Computed values

Compound	Space group	Functional	5s-projected electron count per Sn site in the occupied bands	tin 5s band centre (filled states only, valence band top at zero) [eV]	5p-projected electron count per Sn site in the occupied bands	5s-projected electron count per Te site in the occupied bands	Tellurium 5s band centre (filled states only, valence band top at zero) [eV]	5p-projected electron count per Te site in the occupied bands
Ca₂SnTe₄	Pnma	r2SCAN+rVV10	1.4	-7.72	2.2	1.8	-10.30	4.9